Computed values

We ran r2SCAN+D3(BJ) on an ultrathin sheet of BiInSb2Te6 (Pm, no. 6) (layer count 1) and found that its cleaving energy is 0.33 J m-2.
We ran PET-OMat-S (machine-learned potential) on LaRhNiSnSb (P4/nmm, no. 129) and found that its V/N is 20.9 Å^3/atom.
We ran r2SCAN+rVV10 with HSE06 band edges on a N-on-S substitution (NS) in RhSF (P3m1, no. 156) and found that its ε(0/+) − E_v is 0.63 eV, its E_c − ε(0/+) is 1.42 eV, its ε(-/0) − E_v is 1.59 eV and its E_c − ε(-/0) is 0.46 eV.
When LaCu2GeSi (I4mm, no. 107) is calculated with DFT (r2SCAN), the ħω_p (intraband, unscreened) is 5.02 eV, the smallest principal value of unscreened ħω_p is 4.94 eV, the lowest-energy plasmon is 14.83 eV, the solar absorptance α_s (opaque) is 47 %, the daylight transmittance of a 10 nm film is 28 % and the width of the photon-energy range with hyperbolic dispersion is 0.00 eV.
When Im-3m Li(100) on Fm-3m Ir(100), fit 4 is calculated with r2SCAN+rVV10, the interface separation energy is 3.89 J m-2, the shortest film–substrate distance is 2.59 angstrom and the contact potential difference V_CPD is -2.67 eV.
When SrAgBi2 (P4/nmm) is calculated with r2SCAN+rVV10, the Sr 4d projected DOS at the Fermi level (states/eV per Sr atom) is 0.38, the Ag 4d projected DOS at the Fermi level (states/eV per Ag atom) is 0.11, the Bi 6s projected DOS at the Fermi level (states/eV per Bi atom) is 0.022 and the Bi 6p projected DOS at the Fermi level (states/eV per Bi atom) is 0.77.
We ran r2SCAN+U+rVV10 shifted to the HSE06 gap on Na2CuMnBr6 (P1, no. 1) and found that its n(0) is 1.92, its electronic part of the relative permittivity (ε_el) is 3.68, its refractive index n (λ = 589 nm) is 1.98, its birefringence in the long-wavelength limit is 0.139, its birefringence (λ = 589 nm) is 0.261 and its direct absorption onset at α = 1 μm⁻¹ is 1.80 eV.
When CoNiSi (Pnma) is calculated with r2SCAN+SOC, the local orbital moment on Ni for spin quantisation along the c axis is 0.007 μB, the local orbital moment on Co for spin quantisation along the a axis is 0.020 μB and the local orbital moment on Ni for spin quantisation along the a axis is 0.007 μB.